r2SCAN meta-GGA predicts that Pb7Si in R3m has a cell volume (hexagonal axes) of 933.9 Å³, a number of formula units Z of 3 and a volume per atom of 38.91 Å³.
r2SCAN+rVV10 gives Ba4In2Te2S5 in P4/mbm, No. 127 a cell volume of 773.5 Å³ and a number of formula units Z of 2.
r2SCAN+rVV10 gives Sc3Ru2Ir in P4/mmm a cell volume (Z = 1) of 96.99 Å³.
PBE+D3(BJ) gives AgLiS in Cmcm, No. 63 a cell volume of 211.0 Å³ and a number of formula units Z of 4.
r2SCAN meta-GGA predicts that MnRh2TeO8 in P2/m has a cell volume of 126.2 Å³, a number of formula units Z of 1 and a volume per atom of 10.52 Å³.
r2SCAN+SOC predicts that TiNb2N in P4/nmm, No. 129 has a cell volume (8 atoms) of 112.6 Å³.
r2SCAN meta-GGA gives Zr3TiSb4 in R3 a cell volume (hexagonal axes, 24 atoms) of 530.6 Å³.
r2SCAN+D3(BJ) predicts that moly disulfide in R-3m, No. 166 has a cell volume (hexagonal axes, 9 atoms) of 159.7 Å³ and a volume per atom of 17.75 Å³.
DFT (PBEsol) predicts that NaInSe2 in I-42d, No. 122 has a cell volume of 479.2 Å³, a number of formula units Z of 4 and a volume per atom of 29.95 Å³.
r2SCAN+rVV10 predicts that SnNbO3 in P-1 has a cell volume (10 atoms) of 160.4 Å³.
DFT (PBEsol) gives HfCuGe2 in P4/nmm, No. 129 a cell volume of 127.1 Å³ and a number of formula units Z of 2.
DFT (PBEsol) predicts that ZrGa2Al3 in P-4m2 has a cell volume of 106.5 Å³ and a number of formula units Z of 1.
r2SCAN meta-GGA predicts that NaAg2Fe5S9 in P21 has a cell volume (Z = 2) of 734.7 Å³.
r2SCAN meta-GGA gives CaTi2S4 in C2/m, No. 12 a cell volume of 287.0 Å³ and a number of formula units Z of 2.
r2SCAN meta-GGA gives TaInS2 in P-6m2, No. 187 a cell volume (Z = 1) of 83.63 Å³.
DFT (PBEsol) gives yttrium monoantimonide in P63/mmc, No. 194 a cell volume of 113.4 Å³ and a number of formula units Z of 2.
r2SCAN+D3 gives LaRu4P12 in Im-3 a cell volume of 520.9 Å³, a number of atoms in the cell of 34 and a volume per atom of 15.32 Å³.
DFT (PBEsol) predicts that ZnTe in F-43m has a cell volume of 223.2 Å³, a number of formula units Z of 4 and a volume per atom of 27.90 Å³.
MACE-MPA-0 (machine-learned potential) predicts that cadmium tin diarsenide in Ama2, No. 40 has a cell volume of 950.5 Å³ and a number of formula units Z of 8.
r2SCAN meta-GGA predicts that CuAgHfP2 in Cm, No. 8 has a cell volume (10 atoms) of 172.0 Å³ and a volume per atom of 17.20 Å³.
r2SCANh predicts that GaSb3O6 in Cc has a cell volume (40 atoms) of 660.0 Å³ and a volume per atom of 16.50 Å³.
DFT (PBE) predicts that zircon-type terbium(III) phosphate has a cell volume of 298.3 Å³ and a number of atoms in the cell of 24.
SevenNet-0 (machine-learned potential) predicts that SrPd2AsP in Fmm2, No. 42 has a cell volume (20 atoms) of 389.0 Å³.
r2SCAN meta-GGA gives ZrGe2O6 in P42/mnm, No. 136 a cell volume of 188.8 Å³ and a number of atoms in the cell of 18.